Computed values

## HfPdSi (Pnma, #62)
r2SCAN meta-GGA results
electric field gradient V_zz at Hf: -7.88 ×10²¹ V/m²
(V_xx − V_yy)/V_zz at the Hf site: 0.00
magnitude of the Hf quadrupole coupling constant: 642 MHz
maximum hafnium nuclear quadrupole resonance (NQR) frequency: 138 MHz
electric field gradient V_zz at Pd: -2.06 ×10²¹ V/m²
(V_xx − V_yy)/V_zz at the Pd site: 0.34